{"formula": "Cs2ZnV3F12", "sg": "No. 166", "xc": "r2SCAN+U", "V magnetic moment [Bohr magnetons]": 1.78}
{"formula": "Er2ZrS5", "sg": "Pnma", "xc": "r²SCAN", "modulus of elasticity in shear [GPa]": 49.6, "Young's modulus [GPa]": 126, "negative ratio of transverse to axial strain": 0.27, "crystallographic density Dx [g/cm³]": 6.09, "bulk modulus under hydrostatic loading [GPa]": 92.9, "universal elastic anisotropy index": 0.10}
{"formula": "ScRu2B3", "sg": "No. 63", "xc": "r²SCAN", "elastic modulus c11 [GPa]": 465, "elastic modulus c12 [GPa]": 171, "elastic modulus c13 [GPa]": 164, "elastic modulus c22 [GPa]": 417, "elastic modulus c23 [GPa]": 141, "elastic modulus c33 [GPa]": 493}
{"formula": "YbFe(PO4)2", "sg": "No. 12", "xc": "r2SCAN+U", "ΔE to next VB (same spin) [eV]": 0.09}